Computed values

AgS2 [Cc, #9] by r²SCAN → elastic tensor component C11 56.0 GPa, elastic tensor component C12 32.8 GPa, elastic tensor component C13 19.7 GPa, elastic tensor component C22 66.2 GPa, elastic tensor component C23 26.5 GPa, elastic tensor component C33 38.7 GPa
IrCr2FeO8 [Cmmm, #65] by r²SCAN+U → elastic tensor component C44 133 GPa, elastic tensor component C55 92.3 GPa, elastic tensor component C66 31.9 GPa